{"compound": "BaCaZr2O6", "space_group": "I-42m", "method": "MACE-MPA-0 (machine-learned potential)", "volume of the unit cell [Å³]": 289.4, "number of atoms in the cell": 20, "volume per atom [Å³]": 14.47}
{"compound": "Al₂Mg₃P₄", "space_group": "I222", "method": "HSE06", "volume of the unit cell [Å³]": 393.5, "number of atoms in the cell": 18, "volume per atom [Å³]": 21.86}
{"compound": "S₃Se₃Sn₂Ti", "space_group": "R3", "method": "PET-OMat-S+D3(BJ) (machine-learned potential)", "volume of the unit cell (hexagonal axes, 27 atoms) [Å³]": 618.7}
{"compound": "wurtzite AlN", "space_group": "P63mc", "method": "PBE0", "volume of the unit cell [Å³]": 41.48, "number of formula units Z": 2}
{"compound": "Ga₂Ni₃Sc", "space_group": "P6₃/mmc", "method": "PET-OMat-S (machine-learned potential)", "volume of the unit cell (Z = 2) [Å³]": 164.9}
{"compound": "CGa₄N₂O", "space_group": "I4̄2m", "method": "r2SCAN", "volume of the unit cell (16 atoms) [Å³]": 188.0}
{"compound": "HgSb₄Sn₂Zn", "space_group": "I4̄", "method": "r²SCAN+rVV10", "volume of the unit cell [Å³]": 522.4, "number of formula units Z": 2}
{"compound": "LaYPd2Si6", "space_group": "P4mm", "method": "r2SCAN", "volume of the unit cell (Z = 1) [Å³]": 178.1}
{"compound": "ClFeNaO₆", "space_group": "P312", "method": "MACE-MPA-0 (machine-learned potential)", "remark": "doubtful: it relaxed to a cell whose proportions differ from the given one's by over 8%", "volume of the unit cell (9 atoms) [Å³]": 111.1}
{"compound": "Co₆MnPd₅", "space_group": "Cmmm", "method": "PBEsol", "volume of the unit cell (24 atoms) [Å³]": 300.6}
{"compound": "BClO", "space_group": "P2₁/c", "method": "r²SCAN+D4", "volume of the unit cell [Å³]": 161.6, "number of formula units Z": 4}
{"compound": "MgPSbSn", "space_group": "I2₁2₁2₁", "method": "HSE06", "volume of the unit cell [Å³]": 468.1, "number of formula units Z": 4, "volume per atom [Å³]": 29.25}
{"compound": "NiPtSn", "space_group": "P2₁/m", "method": "r2SCAN", "volume of the unit cell [Å³]": 93.66, "number of formula units Z": 2}
{"compound": "Ca₈Rh", "space_group": "Fm3̄m", "method": "vdW-DF-cx", "volume of the unit cell [Å³]": 1344, "number of atoms in the cell": 36}
{"compound": "BiLa₃O₂Se", "space_group": "R3m", "method": "r²SCAN+rVV10", "volume of the unit cell (hexagonal axes, 21 atoms) [Å³]": 522.9, "volume per atom [Å³]": 24.90}
{"compound": "anti-Ruddlesden–Popper As₂Ba₄O", "method": "r²SCAN+rVV10", "volume of the unit cell (14 atoms) [Å³]": 454.4}